| formula | space group | case | theory | result |
|---|---|---|---|---|
| Al3GaO6 | Pc | - | PBEsol | lowest zone-centre optic mode frequency (negative when imaginary) 164.2 cm⁻¹; orientationally averaged electronic relative permittivity εr,∞ 3.736; directionally averaged long-wavelength refractive index 1.933 |
| K₂Na₂SnO₄ | C2/m, No. 12 | - | r²SCAN | lowest zone-centre optic mode frequency (negative when imaginary) 116.5 cm⁻¹ |
| InGeGaTe3 | I4mm | +1% biaxial strain in the (100) plane | r²SCAN | lowest zone-centre optic mode frequency (negative when imaginary) -76.14 cm⁻¹ |
| CaMn₂P₂ | P3̄m1, No. 164 | +1.5% uniaxial strain along [0001] | PBEsol | lowest zone-centre optic mode frequency (negative when imaginary) 154.7 cm⁻¹ |